Simulation summary

DFT-r2SCAN gives CdThF6 (Fm-3m, No. 225) an energy separation ΔE to the next valence band of 0.00 eV.
DFT-r2SCAN gives MgCo5Al4 (P4/mmm, No. 123) an EFG Vzz (Mg) of 0.06 ×10²¹ V/m², a Mg quadrupolar asymmetry parameter ηQ of 0.11, an absolute value of the nuclear quadrupole coupling constant of magnesium of 0.304 MHz and a highest pure quadrupole resonance frequency of magnesium of 0.091 MHz.